r²SCAN predicts that SrRhSb (Pnma, orthorhombic) has a 4d orbital population per Rh atom (occupied states) of 8.7, an occupied Rh 4d band center relative to the Fermi level of -2.00 eV, a 5s orbital population per Sb atom (occupied states) of 1.6, an occupied Sb 5s band center relative to the Fermi level of -9.70 eV, a 5p orbital population per Sb atom (occupied states) of 3.9 and an occupied Sb 5p band center relative to the Fermi level of -3.09 eV.
r2SCAN+rVV10 gives C<sub>4</sub>H<sub>4</sub>Br<sub>2</sub>O<sub>2</sub> (Pbca, orthorhombic) a 4p orbital population per Br atom (occupied states) of 5.0 and a DOS-weighted average of E − E<sub>VBM</sub> over occupied Br 4p states of -1.86 eV.
r²SCAN predicts that KPtGe2 (Cmcm) has a 3p orbital population per K atom (occupied states) of 6.0, an occupied K 3p band center relative to the Fermi level of -14.73 eV, a 5d orbital population per Pt atom (occupied states) of 9.0, an occupied Pt 5d band center relative to the Fermi level of -3.74 eV, a 4s orbital population per Ge atom (occupied states) of 1.6 and an occupied Ge 4s band center relative to the Fermi level of -8.11 eV.
r²SCAN predicts that ZrRhB4 (Pbam) has a 4d orbital population per Zr atom (occupied states) of 2.8, an occupied Zr 4d band center relative to the Fermi level of -4.17 eV, a 4d orbital population per Rh atom (occupied states) of 8.0, an occupied Rh 4d band center relative to the Fermi level of -4.32 eV, a 2p orbital population per B atom (occupied states) of 2.5 and an occupied B 2p band center relative to the Fermi level of -5.62 eV.